Computed values

Crystal & Space group & System & Theory & Remark & Result \\
\hline
beta-Ga2O3 & C2/m & S on O's site next to interstitial Li & DFT-HSE06 & S_O–Li_i(+5) may not be converged; shallow levels aren't counted & maximum stable defect charge q 5 e \\
BaIr$_2$F$_{12}$ & P-1 & - & r2SCAN+rVV10 & - & modulus of rigidity (G) 16.1 GPa; modulus of elasticity in tension 40.6 GPa; Poisson's ratio ν 0.26; density 6.11 g/cc; bulk modulus −V(∂P/∂V) 27.9 GPa; universal anisotropy index A^U 0.77 \\
TaNiCu4 & F-43m & - & PBEsol+DMFT & - & highest long-lived on-site d-electron moment in the paramagnetic (PM) phase 0.066 μB; largest instantaneous d-shell magnetic moment 1.021 μB; m*/m$_{band}$ 1.086 \\
MgZn3Hg2Te2Se4 & Cm & - & DFT-r2SCAN & - & formation energy per atom -0.62 eV per atom \\
Zr$_2$GaB & R-3m & - & DFT-HSE06 & - & calculated energy gap 0.00 eV \\
Tl$_3$AgCr$_4$O$_{14}$ & C2/c & - & DFT-r2SCAN & - & formation energy per atom -1.57 eV per atom \\
CsRbTlBr3 & P21/m & - & r2SCAN+rVV10 & - & V/N 40.9 Å³ per atom \\
FeAs$_2$O & Pmc2$_1$ & - & evGW0@r2SCAN & doubtful: the step to a band edge, which was taken from another method's bands, may not hold here & calculated widest gap in the density of states around E$_F$ 0.745 eV \\
MnGa2S4 & P-42m & - & DFT-r2SCAN & - & VBM-referenced center of mass of the occupied S 3p partial DOS -2.89 eV \\
Ba$_2$AgSb$_3$ & Fmmm & - & r2SCAN+rVV10 & - & V/N 34.1 Å³ per atom \\
YAu$_2$In$_3$ & Pmc2$_1$ & - & DFT-r2SCAN & - & n(Y 4d) per atom summed over filled states 2.1; band center ε_4d − E$_F$ of occupied Y states -2.74 eV; n(Au 5d) per atom summed over filled states 9.5; band center ε_5d − E$_F$ of occupied Au states -5.34 eV; n(In 5s) per atom summed over filled states 1.2; band center ε_5s − E$_F$ of occupied In states -5.76 eV \\
AgBi$_4$F$_{13}$ & I-4 & Bi vacancy (V$_{Bi}$), at the chemical potential limit most favorable to the defect & r2SCAN with HSE06 band edges & further charges may be stable & defect formation energy ΔH$_D$,q (q = -2, E$_F$ = E$_V$) 3.14 eV; defect formation energy ΔH$_D$,q (q = -3, E$_F$ = E$_V$) 4.99 eV \\
NiCu & - & thin (001)-oriented layer, thickness of about 12 Å, with substitution of the outermost Cu by Mn & DFT-PBEsol & - & net magnetic moment μ 0.72 Bohr magnetons per atom \\
Cs$_2$HgSn$_3$S$_8$ & P2$_1$2$_1$2$_1$ & - & r2SCAN+rVV10 & - & d$_{NN}$(Sn–S) 2.35 angstrom; d$_{NN}$(Hg–S) 2.55 angstrom; d$_{NN}$(Cs–S) 3.53 angstrom \\
Y$_3$ScSi$_2$ & Immm & - & DFT-r2SCAN & - & reflectance at a wavelength of 450 nm 43 %; reflectance at a wavelength of 550 nm 49 %; reflectance at a wavelength of 633 nm 50 %; reflectance at a wavelength of 650 nm 50 % \\
BaCa2Bi2 & P-3m1 & at 300 K & r2SCAN+rVV10 & - & lattice component of thermal conductivity (κ$_l$) 3.0 W/m-K; lattice thermal conductivity κ$_{pure}$ of isotopically pure material 3.0 W/m-K; lattice thermal conductivity including grain-boundary scattering (100 nm grains) 2.0 W/m-K; thermal diffusivity due to phonons 3.0 mm²/s; volumetric heat capacity at constant volume 1.01 MJ/(m³ K); heat-capacity-weighted relative anharmonic linewidth (% of phonon frequency) 1.2 \\
SrLaPd$_2$P$_2$ & P-3m1 & - & DFT-r2SCAN & - & bulk modulus K 92 GPa \\
Li$_4$Fe$_3$Sb(PO$_4$)$_4$ & P1 & - & r2SCAN+U & - & V/N 11.2 Å³ per atom \\
LiTlS & P4/nmm & - & r2SCAN+rVV10 & - & V/N 21.4 Å³ per atom \\
YRhC$_2$ & Amm2 & - & DFT-r2SCAN & - & real permittivity ε′ at 633 nm 15; absorptive part ε$_2$ of the complex permittivity for 633 nm light 11 \\
orthorhombic LaCrO₃ & - & - & r2SCAN with spin–orbit coupling & - & orbital moment μ$_L$ of Cr for b-axis magnetisation -0.023 μB \\
ScTiN$_2$ & P4/mmm & - & DFT-r2SCAN & - & perceptual lightness L* 49; a* (CIELAB colour) 6; b* coordinate in CIELAB colour space -6; C*$_{ab}$ 9 \\
LaHfBiO$_6$ & P312 & - & DFT-r2SCAN & - & calculated energy gap 2.43 eV \\
MgFeSnO$_4$ & P4$_1$22 & - & r2SCAN+U & - & calculated direct band gap 1.27 eV \\